First-principles data

compound, symmetry, method, result
C24H36F3NO2, P1, r2SCAN+rVV10, mean Bader basin volume (C) 8.3 Å³; mean Bader basin volume (H) 6.6 Å³; mean Bader basin volume (O) 14.0 Å³; mean Bader basin volume (N) 9.8 Å³; mean Bader basin volume (F) 14.9 Å³
CdGaSbS, R3m, GGA-PBEsol, bulk modulus 56 GPa
Na2MnHf2Se6, C2/m, r2SCAN+rVV10, mean Bader charge (Na) 0.86 e; mean Bader charge (Mn) 1.20 e; mean Bader charge (Hf) 2.13 e; mean Bader charge (Se) -1.20 e
CaInAlSe4, I-4, r²SCAN, formation energy -1.23 eV per atom
CaLaGaO4, Pnma, r²SCAN, "electrons per atom (filled shells, Ga 4p) 0.8; band centre from the valence band top (filled shells, Ga 4p) -2.45 eV; electrons per atom (filled shells, O 2p) 5.0; band centre from the valence band top (filled shells, O 2p) -1.27 eV"
LaNi4Pt, Cmmm, r²SCAN, log moment slope with log volume 1.62; hydrostatic bulk modulus 156 GPa
Y2Cu3RhB4C2, C222, MACE-MPA-0 (machine-learned potential), shear modulus (Hill average) 66.36 GPa; Young's modulus (Hill average) 174.7 GPa; Poisson's ratio (Hill average) 0.316; longitudinal speed of sound in a polycrystal 6.191 km/s; transverse speed of sound in a polycrystal 3.212 km/s; elastic Debye temperature 473.0 K
Mg2MnPd8, C2/m, r²SCAN, nearest neighbours (Mg–Pd) 2.67 Å; nearest neighbours (Mn–Pd) 2.70 Å; nearest neighbours (Pd–Pd) 2.74 Å